{"compound": "CrW₃O₁₂", "space_group": "No. 1", "system": "n-type conduction", "method": "HSE06 + SOC", "Seebeck coefficient S at T = 300 K and doping concentration 1e+18 cm⁻³ [μV/K]": -723, "Seebeck coefficient S at T = 300 K and doping concentration 1e+19 cm⁻³ [μV/K]": -524, "Seebeck coefficient S at T = 300 K and doping concentration 1e+20 cm⁻³ [μV/K]": -328, "Seebeck coefficient S at T = 300 K and doping concentration 1e+21 cm⁻³ [μV/K]": -145}
{"compound": "monoclinic SmNbO₄", "system": "n-type conduction", "method": "hybrid DFT (HSE06)", "Seebeck coefficient S at T = 300 K and doping concentration 1e+18 cm⁻³ [μV/K]": -603, "Seebeck coefficient S at T = 300 K and doping concentration 1e+19 cm⁻³ [μV/K]": -408, "Seebeck coefficient S at T = 300 K and doping concentration 1e+20 cm⁻³ [μV/K]": -231, "Seebeck coefficient S at T = 300 K and doping concentration 1e+21 cm⁻³ [μV/K]": -94}
{"compound": "Bi6SeO12", "space_group": "R-3", "system": "electrons", "method": "r2SCAN + SOC", "Seebeck coefficient S at T = 300 K and doping concentration 1e+18 cm⁻³ [μV/K]": -600, "Seebeck coefficient S at T = 300 K and doping concentration 1e+19 cm⁻³ [μV/K]": -402, "Seebeck coefficient S at T = 300 K and doping concentration 1e+20 cm⁻³ [μV/K]": -204, "Seebeck coefficient S at T = 300 K and doping concentration 1e+21 cm⁻³ [μV/K]": -43}
{"compound": "Cs₃CdCl₅", "space_group": "No. 140", "system": "n-type conduction", "method": "HSE06 + SOC", "Seebeck coefficient S at T = 300 K and doping concentration 1e+18 cm⁻³ [μV/K]": -408, "Seebeck coefficient S at T = 300 K and doping concentration 1e+19 cm⁻³ [μV/K]": -217, "Seebeck coefficient S at T = 300 K and doping concentration 1e+20 cm⁻³ [μV/K]": -71}
{"compound": "Cu3TaTe3Se", "space_group": "R3m", "system": "electrons", "method": "r2SCAN + SOC", "remark": "The undoped crystal's own electrons and holes change the coefficient by 10 μV/K or more up to 10¹⁸ per cm³ at 900 K, and the second set's often at heavier doping and lower temperature too. Those values hang on the gap, and on giving electrons and holes the same relaxation time. r2SCAN usually makes a gap too narrow. HSE06 gives these bands a gap of 1.60 eV", "Seebeck coefficient S at T = 300 K and doping concentration 1e+18 cm⁻³ [μV/K]": -621, "Seebeck coefficient S at T = 300 K and doping concentration 1e+19 cm⁻³ [μV/K]": -423, "Seebeck coefficient S at T = 300 K and doping concentration 1e+20 cm⁻³ [μV/K]": -229, "Seebeck coefficient S at T = 300 K and doping concentration 1e+21 cm⁻³ [μV/K]": -69}
{"compound": "Sr3B2N4", "space_group": "Pm-3m", "system": "electrons", "method": "r2SCAN + SOC", "Seebeck coefficient S at T = 300 K and doping concentration 1e+18 cm⁻³ [μV/K]": -374, "Seebeck coefficient S at T = 300 K and doping concentration 1e+19 cm⁻³ [μV/K]": -187, "Seebeck coefficient S at T = 300 K and doping concentration 1e+20 cm⁻³ [μV/K]": -55}
{"compound": "Bi₂ZnO₄", "space_group": "No. 12", "system": "n-type conduction", "method": "r2SCAN + SOC", "Seebeck coefficient S at T = 300 K and doping concentration 1e+18 cm⁻³ [μV/K]": -461, "Seebeck coefficient S at T = 300 K and doping concentration 1e+19 cm⁻³ [μV/K]": -267, "Seebeck coefficient S at T = 300 K and doping concentration 1e+20 cm⁻³ [μV/K]": -106, "Seebeck coefficient S at T = 300 K and doping concentration 1e+21 cm⁻³ [μV/K]": -26}